Calculated properties

CsK₂RhO₂ (I4/mmm, #139) by HSE06 hybrid DFT (remark: another spin order may be lower) -> net magnetic moment 2.00 μB/formula unit
ErBiO₃ (R3c, #161) by HSE06 hybrid DFT (remark: 4f moments left out) -> total magnetic moment 0.00 μB per formula unit
KUS₂ (R3̄m, #166) by r2SCANh -> magnetic moment 3.0 μB per formula unit
Na₂CdGe₂Se₆ (Cc, #9) by HSE06+D3 -> total spin moment per formula unit 0.00 μB
zircon-type GdVO₄ by LAK (remark: other calculations of this phase find no net moment) -> total magnetic moment 7.00 μB/formula unit
IrRhCo₂ (I4̄m2, #119) by DFT (PBEsol) -> total spin moment 2.03 μB/formula unit
Ni₂PbSi (Pbcm, #57) by r2SCAN meta-GGA -> magnetic moment per formula unit 0.00 μB
ilmenite-type LiNbO₃ (R3̄, #148) by DFT (PBE) -> magnetic moment 0.00 μB per formula unit
Sr2ZnO2Br2 (I4/mmm) by r2SCAN+rVV10 -> total spin moment 0.00 μB/formula unit
MnFeS2 (P-4m2) by rVV10+SOC -> magnetic moment 1.30 μB/formula unit
Cs₃PtH₅ (P4/mbm, #127) by r2SCAN meta-GGA -> net magnetic moment 0.00 μB per formula unit
Ni₃In₂Bi₅ (P2₁/m, #11) by r2SCAN+rVV10 -> total magnetic moment 0.00 μB/formula unit
CaCoGa (P4/nmm, #129) by r2SCAN meta-GGA -> total magnetic moment 0.00 μB per formula unit
Mg₂₆AlSbSe₂₆ (F4̄3m, #216) by HSEsol -> total magnetic moment 0.00 μB per formula unit
Ag₅NiF₈ (R3̄m, #166) by PBE+U (remark: another spin order may be lower) -> magnetic moment 3.00 μB/formula unit
Na₃Li₄Zn₃Cl₁₃ (P6₃, #173) by r2SCAN meta-GGA -> total magnetic moment 0.00 μB per formula unit
TlPb4Se5 (I4/m) by r2SCAN meta-GGA -> total spin moment 0.00 μB/formula unit
HfMn₂ (P6₃/mmc, #194) by HSE06 hybrid DFT (remark: doubtful; other calculations of this phase find no net moment) -> total magnetic moment per formula unit 2.58 μB
Fe2CoPd (P4/mmm) by DFT (PBE) (remark: another spin order may be lower) -> net magnetic moment 7.52 μB per formula unit
Ba₂CuAuO₄ (P4/mmm, #123) by mBEEF -> total magnetic moment 0.30 μB per formula unit
FeCrF₆ (R3̄, #148) by r2SCAN+U -> net moment per formula unit 2.0 μB
FeAu₅Ag₂ (I4/mmm, #139) by mBEEF (remark: another spin order may be lower) -> magnetic moment 3.4 μB/formula unit
Mn₄N (Pm3̄m, #221) by BLYP (remark: doubtful) -> total spin moment per formula unit 1.49 μB
NaMg₁₅Hf₁₅MoB₆₄ (P6/mmm, #191) by DFT (PBEsol) -> magnetic moment 0.00 μB per formula unit